Calculated properties

monoclinic Sr<sub>3</sub>CdTa<sub>2</sub>O<sub>9</sub> (C2, No. 5) by r²SCAN => unit-cell volume (Z = 2) 409.5 Å³, volume per atom 13.65 Å³
K4ZrTe3Se (Pnma) by r²SCAN => unit-cell volume (36 atoms) 1457 Å³
cubic Sc<sub>16</sub>RuGa<sub>6</sub>Al<sub>8</sub>Si (Fm-3m, No. 225) by r²SCAN => unit-cell volume 2387 Å³, number of formula units Z 4
Fe4O5 (Cmcm) by HSE06+D3 (remark: D3 may have made this false) => unit-cell volume 349.2 Å³, number of atoms in the cell 36
monoclinic AlGaO<sub>3</sub> by GGA-PBE => unit-cell volume 195.9 Å³, number of formula units Z 4
orthorhombic Al<sub>4</sub>PAs<sub>3</sub> (Pmm2, No. 25) by GGA-PBEsol => unit-cell volume 177.7 Å³, number of formula units Z 1
orthorhombic CaSn (Cmcm, No. 63) by r²SCAN => unit-cell volume (8 atoms) 242.6 Å³
trigonal Fe<sub>3</sub>PtNi<sub>2</sub> (P3m1, No. 156) by LDA => unit-cell volume 69.12 Å³, number of atoms in the cell 6
tetragonal KCuO (I4/mmm, No. 139) by r²SCAN => unit-cell volume (24 atoms) 469.0 Å³
tetragonal LuThFe<sub>4</sub>P<sub>4</sub> (P4/mmm, No. 123) by r²SCAN => unit-cell volume (10 atoms) 141.7 Å³, volume per atom 14.17 Å³
hexagonal Na<sub>2</sub>ZnVO<sub>4</sub> (P-6m2, No. 187) by PW91 => unit-cell volume 106.9 Å³, number of atoms in the cell 8, volume per atom 13.36 Å³
triclinic KNaAl<sub>2</sub>Si<sub>2</sub>O<sub>8</sub> (P1, No. 1) by r²SCAN => unit-cell volume 190.0 Å³, number of atoms in the cell 14
rhombohedral TiWC<sub>2</sub> (R3m, No. 160) by SevenNet-0 (machine-learned potential) => unit-cell volume (hexagonal axes) 125.6 Å³, number of atoms in the cell 12, volume per atom 10.46 Å³
tetragonal SnSi<sub>5</sub> (I-4m2, No. 119) by WC => unit-cell volume 269.2 Å³, number of atoms in the cell 12
tetragonal Mg<sub>4</sub>RhAu (P4/mmm, No. 123) by GGA-PBEsol => unit-cell volume 105.3 Å³, number of formula units Z 1, volume per atom 17.55 Å³
InAlGaN3 (Cm) by PET-OMAD-S (machine-learned potential) => unit-cell volume 295.5 Å³, number of formula units Z 4, volume per atom 12.31 Å³